| Crystal | Symmetry | Theory | Result |
|---|---|---|---|
| Cu5Ag | P2/m, #10 | MACE-MPA-0 (machine-learned potential) | conventional cell volume 78.76 Å³; number of formula units Z 1 |
| RhTb6Br10 | P-1, #2 | r2SCAN+rVV10 | cell volume (Z = 1) 524.1 Å³ |
| WTaGeC | P6_3mc, #186 | r²SCAN | unit cell volume 109.4 Å³; number of atoms in the cell 8 |
| Co3TeO6 | C2/c, #15 | r2SCAN+U | cell volume V 1358 Å³; number of formula units Z 12 |
| Al4P3As | I-42m, #121 | LDA | cell volume 330.0 Å³; number of atoms in the cell 16 |
| TiZr2 | I4/mmm, #139 | HSEsol | unit cell volume (6 atoms) 122.3 Å³ |
| Cr2ZrSiC4 | P3m1, #156 | TPSS | unit cell volume (8 atoms) 93.33 Å³; volume per atom 11.67 Å³ |
| AsSeCl | P3m1 | PET-OMat-S+D3(BJ) (machine-learned potential) | unit cell volume 72.26 Å³; number of atoms in the cell 3; volume per atom 24.09 Å³ |